First-principles data

| Formula | Method | Result |
|---|---|---|
| Sr3P4(110) on GaAs(100) | r2SCAN+rVV10 | shortest distance across the interface 2.32 angstrom |
| CoPt(101) on RuO2(101) | r2SCAN+rVV10 | shortest distance across the interface 1.83 angstrom |
| Cu(100) on TaP(001), coincidence cell 3 | r2SCAN+rVV10 | shortest distance across the interface 2.47 angstrom; Φ(film) − Φ(substrate) 0.0977 eV |
| NiTe2(0001) on GeF2(101) | r2SCAN+rVV10 | shortest distance across the interface 3.25 angstrom; interface dipole potential -0.03 eV |
| ThSe(100) on ScAlO3(100) | r2SCAN+rVV10 | shortest distance across the interface 2.25 angstrom; interface dipole potential -0.51 eV |
| AuZn(100) on Sr2TiO4(001) | r2SCAN+rVV10 | shortest distance across the interface 1.94 angstrom; interface dipole potential 2.76 eV |
| Im-3m K(110) on Pm-3m SrTiO3(100) | r2SCAN+rVV10 | shortest distance across the interface 2.64 angstrom; interface dipole potential -1.48 eV |
| Zr(10-11) on CaZrO3(001) | r2SCAN+rVV10 | shortest distance across the interface 2.18 angstrom; interface dipole potential 1.71 eV |
| LuMg(100) on Sr3Ti2O7(001) | r2SCAN+rVV10 | shortest distance across the interface 2.02 angstrom; interface dipole potential 1.99 eV |
| Nb(111) on PbI2(0001) [4H polytype] | r2SCAN+rVV10 | shortest distance across the interface 2.87 angstrom |
| hexagonal NbN(10-10) on CaSe(100), coincidence cell 2 | r2SCAN+rVV10 | shortest distance across the interface 2.95 angstrom; interface dipole potential 0.703 eV |
| Fm-3m TiC(100) on Fm-3m KCl(100) | r2SCAN+rVV10 | shortest distance across the interface 2.95 angstrom; interface dipole potential 1.30 eV |
| WN(0001) on MgO2H2(0001) | r2SCAN+rVV10 | shortest distance across the interface 1.95 angstrom; interface dipole potential 2.80 eV |
| tetragonal HfO2(101) on Ga2S3(010) | r2SCAN+rVV10 | shortest distance across the interface 1.85 angstrom |
| ScPt(110) on trigonal La2O3(0001), coincidence cell 2 | r2SCAN+rVV10 | shortest distance across the interface 2.01 angstrom; interface dipole potential 1.25 eV |
| Ag(100) on LaYO3(100) | r2SCAN+rVV10 | shortest distance across the interface 2.34 angstrom; interface dipole potential 1.16 eV |
| NdCd(100) on CdF2(111), coincidence cell 3 | r2SCAN+rVV10 | shortest distance across the interface 2.23 angstrom; interface dipole potential -1.65 eV |
| Pt(100) on Sb2S3(101), coincidence cell 3 | r2SCAN+rVV10 | shortest distance across the interface 2.20 angstrom; interface dipole potential 0.248 eV |
| TaNi2(112) on tetragonal PbTiO3(100) | r2SCAN+rVV10 | shortest distance across the interface 1.96 angstrom; interface dipole potential -0.267 eV |
| Au(100) on Ca4Al6O13(100) | r2SCAN+rVV10 | shortest distance across the interface 2.26 angstrom; interface dipole potential 1.75 eV |
| ZrH2(101) on BaTiF6(11-20) | r2SCAN+rVV10 | shortest distance across the interface 2.16 angstrom; interface dipole potential -0.90 eV |
| Fm-3m Al(110) on P63/m Si3N4(10-10), fit 3 | r2SCAN+rVV10 | shortest distance across the interface 1.98 angstrom; interface dipole potential -0.307 eV |
| Tc(0001) on BiPO4(10-10), coincidence cell 3 | r2SCAN+rVV10 | shortest distance across the interface 2.06 angstrom |
| Bi4Se3(0001) on Sr3GaN3(0001) | r2SCAN+rVV10 | shortest distance across the interface 2.81 angstrom; interface dipole potential 1.74 eV |